Computed values

CsPt2Cd (No. 194) by PBE → unit cell volume 250.2 Å³, number of atoms in the cell 8
Fe7Ni2 (P-31m) by r2SCAN → conventional cell volume (9 atoms) 105.9 Å³, volume per atom 11.77 Å³
ZnPb2HgS4 (No. 111) by LDA → unit-cell volume 219.2 Å³, number of formula units Z 1, volume per atom 27.40 Å³
FeTa3O6 (No. 193) by PBE → unit cell volume (20 atoms) 239.6 Å³
AlB2-type hafnium diboride by PET-OMat-S (machine-learned potential) → volume of the unit cell (Z = 1) 29.86 Å³
Rh (P63/mmc) by PBEsol → unit cell volume 54.09 Å³, number of atoms in the cell 4
Fe5Al3 (No. 65) by LDA → cell volume 172.6 Å³, number of formula units Z 2
Mn3Ge (Pm-3m) by MS2 → unit-cell volume (Z = 1) 48.45 Å³, volume per atom 12.11 Å³
In2SiS2Se (No. 2) by rVV10 → cell volume V 324.3 Å³, number of atoms in the cell 12
palladium silicide (No. 129) by MS1 → volume of the conventional unit cell 86.10 Å³, number of formula units Z 2, volume per atom 14.35 Å³
Al3SbAs2 (P3m1) by PBE → cell volume V (Z = 2) 308.4 Å³, volume per atom 25.70 Å³
Zr3GeO8 (No. 121) by r2SCAN → conventional cell volume (24 atoms) 264.0 Å³
K2NaCl3 (P-3m1) by r2SCAN+rVV10 → unit-cell volume (6 atoms) 163.2 Å³
CoS2 (Pa-3) by OFR2 → cell volume (Z = 4) 164.5 Å³, volume per atom 13.71 Å³
Ti7W6O30 (No. 143) by vdW-DF3-opt1 → unit-cell volume 526.1 Å³, number of atoms in the cell 43
rhombohedral lanthanum orthoferrite by r2SCAN+U → cell volume V (hexagonal axes) 364.8 Å³, number of atoms in the cell 30, volume per atom 12.16 Å³
Pt8PdAu3 (No. 12) by r2SCAN → volume of the conventional unit cell 378.7 Å³, number of atoms in the cell 24
C17H16N2O (No. 1) by r2SCAN+rVV10 → unit cell volume (Z = 1) 312.1 Å³
V3Al (No. 63) by optB88-vdW → conventional cell volume (16 atoms) 221.9 Å³
B2 NiSi (Pm-3m) by MACE-MPA-0 (machine-learned potential) → unit-cell volume (2 atoms) 22.26 Å³
RbKNaSb (No. 216) by r2SCAN+rVV10 → unit cell volume (16 atoms) 537.1 Å³
Pb2SSe (No. 12) by MACE-MPA-0 (machine-learned potential) → conventional cell volume 919.7 Å³, number of atoms in the cell 32
Cu4Cd2Si2Te3S5 (No. 6) by HSE06 → cell volume 359.8 Å³, number of formula units Z 1
HoPt2 (Fd-3m) by BEEF-vdW → unit cell volume 457.9 Å³, number of atoms in the cell 24